First-principles data

| Crystal | Symmetry | Theory | Result |
|---|---|---|---|
| W<sub>2</sub>RhIr | Pmm2 | DFT-r2SCAN | interband contribution to ε<sub>2</sub> at 0.5 eV 27; interband contribution to ε<sub>2</sub> at 0.75 eV 22; interband contribution to ε<sub>2</sub> at 1 eV 25; interband contribution to ε<sub>2</sub> at 1.25 eV 26; interband contribution to ε<sub>2</sub> at 1.5 eV 28; interband contribution to ε<sub>2</sub> at 2 eV 19 |
| SmTaO<sub>4</sub> | P2/c | DFT-r2SCAN | electron m* at 37° relative to the c axis 1.1 m_e; effective mass of electrons at an angle of 37° to the normal of the (100) plane 2.1 m_e; b-axis electron effective mass 2.1 m_e |